Within r2SCAN meta-GGA, LaNi2Au in Pmma, No. 51 is found to have a colour CIELAB (L*) of 78, a colour CIELAB (a*) of -1, a colour CIELAB (b*) of 2 and a colour CIELAB (C*) of 2.
Within r2SCAN meta-GGA, Cu4ZrS4 in I-42m, No. 121 is found to have a static dielectric constant of 9.7.